When the 151Eu Mössbauer spectrum of EuPo (Fm-3m) is calculated with r2SCAN+rVV10, the isomeric shift of Eu referred to EuF<sub>3</sub> is -12.3 mm/s and the Mössbauer quadrupole coupling of europium is 0.00 mm/s. We ran r2SCAN on the 151Eu Mössbauer spectrum of KEuSO<sub>4</sub>F (P-1) and found that its isomeric shift of Eu referred to EuF<sub>3</sub> is -14.7 mm/s, its Mössbauer quadrupole coupling of europium is -13.07 mm/s, its EFG V<sub>zz</sub> (Eu) is -10.4 ×10²¹ V/m² and its asymmetry parameter η of the Eu EFG tensor is 0.57. When the 151Eu Mössbauer spectrum of LiEuAsS3 (P21/c) is calculated with r2SCAN, the isomeric shift of Eu referred to EuF<sub>3</sub> is -11.6 mm/s, the Mössbauer quadrupole coupling of europium is 3.56 mm/s, the EFG V<sub>zz</sub> (Eu) is 2.83 ×10²¹ V/m² and the asymmetry parameter η of the Eu EFG tensor is 0.30. We ran r2SCAN on the 151Eu Mössbauer spectrum of EuLaH<sub>5</sub> (I4<sub>1</sub>md) and found that its isomeric shift of Eu referred to EuF<sub>3</sub> is -9.2 mm/s, its Mössbauer quadrupole coupling of europium is 1.10 mm/s, its EFG V<sub>zz</sub> (Eu) is 0.88 ×10²¹ V/m² and its asymmetry parameter η of the Eu EFG tensor is 0.82. We ran r2SCAN+rVV10 on the 151Eu Mössbauer spectrum of Sn<sub>2</sub>EuBr<sub>6</sub> (R-3m) and found that its isomeric shift of Eu referred to EuF<sub>3</sub> is -13.1 mm/s, its Mössbauer quadrupole coupling of europium is 4.62 mm/s, its EFG V<sub>zz</sub> (Eu) is 3.67 ×10²¹ V/m² and its asymmetry parameter η of the Eu EFG tensor is 0.00.